Calculated properties

olivine-type Mg2SnSe4 | r2SCAN+rVV10 | bulk modulus B 47.5 GPa
double perovskite LiLa2TaO6 | DFT-r2SCAN | bulk modulus B 101 GPa
Ni2HfSi in No. 194 | DFT-r2SCAN | bulk modulus B 195 GPa
CdBeTe2 in No. 33 | r2SCAN+rVV10 | bulk modulus B 50.7 GPa
RuO2 in Pa-3 | DFT-r2SCAN | bulk modulus B 264 GPa; vs experiment: bulk modulus = 399 GPa (cubic Pa-3)
Sr6CdZr(BO3)6 in R-3 | DFT-r2SCAN | bulk modulus B 75.2 GPa
LaBiIn2Se4 in No. 10 | r2SCAN+rVV10 | bulk modulus B 39.0 GPa